hexagonal sodium diselenide [#194]
functional: HSE06 + spin-orbit coupling
Seebeck coefficient along a at zero doping and T = 900 K: -452 uV/K

hexagonal TmAgSi [#189]
functional: r2SCAN + spin-orbit coupling
remark: The undoped crystal's own electrons and holes change the coefficient by 10 μV/K or more up to 10²¹ per cm³ at 300 K, up to 10²¹ at 600 K and up to 10²¹ at 900 K, and the second set's often at heavier doping and lower temperature too. Those values, of which some even have their sign reversed, hang on the overlap, and on giving electrons and holes the same relaxation time. r2SCAN can close a real gap. In the DFT code and without spin-orbit coupling, HSE06 gives these bands no gap
Seebeck coefficient along a at zero doping and T = 300 K: -6 uV/K
Seebeck coefficient along a at zero doping and T = 600 K: 1 uV/K
Seebeck coefficient along a at zero doping and T = 900 K: 13 uV/K
Seebeck coefficient along c at zero doping and T = 300 K: -21 uV/K
Seebeck coefficient along c at zero doping and T = 600 K: -25 uV/K
Seebeck coefficient along c at zero doping and T = 900 K: -20 uV/K